First-principles data

With HISS, we obtain for the (010) surface of ScRh6Ga5 (Cmmm) (12.8 Å film) a workfunction of 4.9 eV.
Calculations on the Sc4As3Te (10-11) surface (P63/mmc) (Te termination above Sc, Sc, As, ScAs, Te, As and Sc) with r²SCAN yield a workfunction of 4.0 eV.
With r²SCAN, we obtain for the GaFe22B6 (111) surface (Fm-3m) a workfunction of 4.1 eV.
With r²SCAN, we obtain for the (20-21) surface of ReRu3 (P63/mmc) a workfunction of 4.9 eV.
Calculations on the Bi3Sr7O2 (101) surface (I4/mmm) (SrO termination above Sr) with r2SCAN+rVV10 yield a workfunction of 2.6 eV.
With HSE06, we obtain for a (11-20) film of VO (about 9 Å thick, with S for the outermost O) a workfunction of 4.1 eV.
With r²SCAN, we obtain for the CoSb2 (010) surface (P21212) (non-spin-polarized) a workfunction of 4.7 eV.
With r²SCAN, we obtain for the L10 ZnPt (102) surface a workfunction of 4.6 eV.